First-principles data

Within DFT-r2SCAN, HfNa$_{5}$As$_{3}$ in P2$_{1}$/c is found to have a conventional cell volume (36 atoms) of 874.1 Å³.